Computed values

Compound & Symmetry & Functional & Minimum plasma energy ħω_p over all directions [eV] & Maximum directional plasma frequency ω$_{p}$,max [eV] & ω$_{p}$,a [eV] & Drude plasma frequency for E ∥ b [eV] & ω$_{p}$ (E ∥ c) [eV] & rms Fermi velocity [10⁵ m/s] \\
\hline
AuGe5Te4 & R-3m & DFT (r2SCAN) & 4.72 & 5.17 & 4.72 & 4.72 & 5.17 & 8.13 \\